Calculated properties

Calculations on CuNiS₂Se₂ [P2/m, #10] with SevenNet-l3i5 (machine-learned potential) yield a unit-cell volume (6 atoms) of 104.9 Å³ and a volume per atom of 17.48 Å³.
With DFT (r2SCAN), we obtain for CuGaSeTe [Cc, #9] a unit-cell volume of 391.8 Å³ and a number of formula units Z of 4.
Calculations on BaCuS₃ [P2₁, #4] with r2SCANh yield a unit-cell volume of 244.3 Å³, a number of atoms in the cell of 10 and a volume per atom of 24.43 Å³.
Calculations on HgSiN2 [R3m] with DFT (r2SCAN) yield a unit-cell volume (hexagonal axes) of 149.6 Å³, a number of formula units Z of 3 and a volume per atom of 12.46 Å³.
With r2SCAN+rVV10, we obtain for Nb₂SeTe₂ [P2₁/m, #11] a unit-cell volume (10 atoms) of 256.7 Å³.
Calculations on Ti7Nb8C16Bi [P-1] with DFT (PBEsol) yield a unit-cell volume of 347.8 Å³ and a number of atoms in the cell of 32.
Calculations on P3N5 [P-3] with r2SCAN+rVV10 yield a unit-cell volume of 346.2 Å³ and a number of formula units Z of 4.
With r2SCAN+rVV10, we obtain for AgBr₆K₃Rb₂ [C2/m, #12] a unit-cell volume of 828.0 Å³ and a number of formula units Z of 2.
Calculations on BaBr₃Li [R3̄c, #167] with r2SCAN+rVV10 yield a unit-cell volume (hexagonal axes, 30 atoms) of 837.6 Å³.
Calculations on Al₄Mo₃Nb [Pm, #6] with r2SCAN+rVV10 yield a unit-cell volume of 123.6 Å³, a number of formula units Z of 1 and a volume per atom of 15.45 Å³.
With DFT (PBEsol), we obtain for As₂CuF₂GaLa₄ [P6₃/mmc, #194] a unit-cell volume (Z = 2) of 456.0 Å³.
Calculations on ErV4Cr4Fe4 [I4/mmm] with DFT (PBE) yield a unit-cell volume (Z = 2) of 339.3 Å³.